First-principles data

With GW (G0W0 from r2SCAN), we obtain for Y2Si2O7 (space group P21/m) a calculated smallest valence-to-conduction band separation at the same k-point of 8.29 eV, a quasiparticle weight at the valence band maximum of 0.79, a quasiparticle renormalization factor Z at the CBM of 0.86, a calculated band gap with SOC of 8.16 eV and a calculated lowest direct energy gap with spin–orbit effects of 8.29 eV.

Calculations on OsO<sub>4</sub> (space group C2/c, no. 15) with r2SCANh yield a calculated smallest valence-to-conduction band separation at the same k-point of 4.67 eV.

Calculations on NaAlTe<sub>2</sub> (space group I222, no. 23) with hybrid DFT (HSE06) yield a calculated smallest valence-to-conduction band separation at the same k-point of 2.81 eV and a calculated band gap with SOC of 2.79 eV.

With hybrid DFT (HSE06), we obtain for Zn<sub>3</sub>Al<sub>2</sub>Te<sub>6</sub> (space group R3, no. 146) a calculated smallest valence-to-conduction band separation at the same k-point of 2.53 eV, a calculated band gap with SOC of 2.26 eV and a calculated lowest direct energy gap with spin–orbit effects of 2.28 eV.

With GW (G0W0 from r2SCAN), we obtain for TlLuS2 (space group R-3m) a calculated smallest valence-to-conduction band separation at the same k-point of 3.58 eV, a quasiparticle weight at the valence band maximum of 0.78, a quasiparticle renormalization factor Z at the CBM of 0.81, a calculated band gap with SOC of 1.95 eV and a calculated lowest direct energy gap with spin–orbit effects of 3.43 eV.

Calculations on Cs<sub>2</sub>LiAlAs<sub>2</sub> (space group Ibam, no. 72) with hybrid DFT (HSE06) yield a calculated smallest valence-to-conduction band separation at the same k-point of 2.26 eV and a calculated band gap with SOC of 2.13 eV.

Calculations on Tl<sub>2</sub>ScNpSe<sub>4</sub> (space group P2/m, no. 10) with hybrid DFT (HSE06) yield a calculated smallest valence-to-conduction band separation at the same k-point of 1.33 eV.

With hybrid DFT (HSE06), we obtain for BiMgFeO<sub>5</sub> (space group P2<sub>1</sub>/c, no. 14) a calculated smallest valence-to-conduction band separation at the same k-point of 2.12 eV and a calculated band gap with SOC of 2.10 eV.

With hybrid DFT (HSE06), we obtain for Cs<sub>2</sub>Ag<sub>2</sub>TiTe<sub>4</sub> (space group C222, no. 21) a calculated smallest valence-to-conduction band separation at the same k-point of 1.97 eV, a calculated band gap with SOC of 1.56 eV and a calculated lowest direct energy gap with spin–orbit effects of 1.96 eV.

With r2SCAN+rVV10, we obtain for Fr<sub>2</sub>AuI<sub>7</sub> (space group I4/mmm, no. 139) a calculated smallest valence-to-conduction band separation at the same k-point of 0.88 eV, a calculated band gap with SOC of 0.69 eV and a calculated lowest direct energy gap with spin–orbit effects of 0.75 eV.

With r2SCAN+rVV10, we obtain for KAcPo2 (space group R-3m) a calculated smallest valence-to-conduction band separation at the same k-point of 2.40 eV and a calculated band gap with SOC of 1.19 eV.

Calculations on Sr<sub>5</sub>Bi<sub>2</sub>Te<sub>2</sub>S<sub>6</sub> (space group P-3m1, no. 164) with hybrid DFT (HSE06) yield a calculated smallest valence-to-conduction band separation at the same k-point of 1.60 eV, a calculated band gap with SOC of 0.60 eV and a calculated lowest direct energy gap with spin–orbit effects of 0.60 eV.

Calculations on RbPSeS<sub>2</sub> (space group Immm, no. 71) with hybrid DFT (HSE06) yield a calculated smallest valence-to-conduction band separation at the same k-point of 2.34 eV and a calculated band gap with SOC of 2.30 eV.

Calculations on KAgSe (space group P4/nmm, no. 129) with hybrid DFT (HSE06) yield a calculated smallest valence-to-conduction band separation at the same k-point of 1.37 eV, a calculated band gap with SOC of 1.27 eV, a crystallographic density D<sub>x</sub> of 4.73 g/cm³ and an E<sub>hull</sub> (compound itself excluded from the hull) of 25 meV/atom. Measurements on it find a density of 4.84 g/cm³ (PbFCl type, X-ray density, X-ray diffraction).

Calculations on Na<sub>3</sub>YIn<sub>2</sub>O<sub>6</sub> (space group C2/m, no. 12) with DFT (r2SCAN) yield a calculated smallest valence-to-conduction band separation at the same k-point of 3.36 eV.

Calculations on MnCrSbF<sub>6</sub> (space group C2/c, no. 15) with hybrid DFT (HSE06) yield a calculated smallest valence-to-conduction band separation at the same k-point of 2.36 eV and a calculated band gap with SOC of 2.27 eV.

With hybrid DFT (HSE06), we obtain for AgF (space group I4/mmm, no. 139) a calculated smallest valence-to-conduction band separation at the same k-point of 2.67 eV, a calculated band gap with SOC of 1.03 eV and a calculated lowest direct energy gap with spin–orbit effects of 2.57 eV. When AgF (Fm-3m) is measured, the smallest direct gap is 4.63 eV (single crystal, direct transition at zone centre). When AgF (rocksalt, Fm-3m) is measured, the band gap is 2.8 eV (indirect).

Calculations on AgBiW<sub>2</sub>O<sub>8</sub> (space group C2/m, no. 12) with hybrid DFT (HSE06) yield a calculated smallest valence-to-conduction band separation at the same k-point of 4.08 eV, a calculated band gap with SOC of 3.46 eV, a crystallographic density D<sub>x</sub> of 8.19 g/cm³ and an E<sub>hull</sub> (compound itself excluded from the hull) of -8 meV/atom.

Calculations on LiTlCd<sub>2</sub>Te<sub>4</sub> (space group I-42m, no. 121) with hybrid DFT (HSE06) yield a calculated smallest valence-to-conduction band separation at the same k-point of 1.38 eV.

Calculations on ScTaO<sub>4</sub> (space group P2<sub>1</sub>/c, no. 14) with hybrid DFT (HSE06) yield a calculated smallest valence-to-conduction band separation at the same k-point of 4.21 eV, a calculated band gap with SOC of 4.20 eV and a calculated lowest direct energy gap with spin–orbit effects of 4.20 eV.

With hybrid DFT (HSE06), we obtain for orthorhombic perovskite CaHfO<sub>3</sub> a calculated smallest valence-to-conduction band separation at the same k-point of 6.15 eV, a calculated band gap with SOC of 6.09 eV and a calculated lowest direct energy gap with spin–orbit effects of 6.09 eV.

Calculations on Cs<sub>2</sub>CoNbS<sub>4</sub> (space group P-1, no. 2) with hybrid DFT (HSE06) yield a calculated smallest valence-to-conduction band separation at the same k-point of 2.46 eV.

With hybrid DFT (HSE06), we obtain for Tb<sub>2</sub>Ni<sub>2</sub>O<sub>7</sub> (space group Fd-3m, no. 227) (remark: 4f levels left out) a calculated smallest valence-to-conduction band separation at the same k-point of 1.75 eV.

Calculations on Cs2TlRuOF5 (space group I4mm) with DFT (r2SCAN) yield a calculated smallest valence-to-conduction band separation at the same k-point of 1.59 eV and a calculated band gap with SOC of 1.47 eV.